- Hf4O (space group Pm-3m): r²SCAN mean atomic volume 18.0 Å3/atom
- FeMn3Si4 (space group R3): r²SCAN mean atomic volume 11.6 Å3/atom
- NiTa7 (space group I4/mmm): r²SCAN mean atomic volume 17.2 Å3/atom
- SnPbAgNaCl6 (space group R3): PBEsol mean atomic volume 27.3 Å3/atom
- TlZn2Au8 (space group C2/m): PBEsol mean atomic volume 17.5 Å3/atom
- BaWS4 (space group I41/a): LDA mean atomic volume 26.5 Å3/atom
- HgPb4Te5 (space group I4/mmm): PET-MAD-S 1.6 (machine-learned potential) mean atomic volume 34.0 Å3/atom
- B5N4As (space group I-4): PBEsol mean atomic volume 7.2 Å3/atom
- Ir3Co (space group Pm-3m): MS-B86bl mean atomic volume 13.1 Å3/atom
- V3Ti (space group Fm-3m): r²SCAN mean atomic volume 15.0 Å3/atom
- ScTe5 (space group Cmcm): HSE06 mean atomic volume 35.6 Å3/atom
- Sn2ZrHf3 (space group P-4m2), biaxial ε_∥ = -0.5%, (001) plane: PET-OMat-S (machine-learned potential) mean atomic volume 22.6 Å3/atom
- IrRu2Ti3 (space group I4/mmm): r²SCAN mean atomic volume 14.6 Å3/atom
- Co3P4O16 (space group P21/c): r2SCAN+U mean atomic volume 12.5 Å3/atom
- SnGa2Ni2 (space group P-3m1): r²SCAN mean atomic volume 15.2 Å3/atom
- Pt3Co4 (space group I4/mmm): EAM (force field) mean atomic volume 12.6 Å3/atom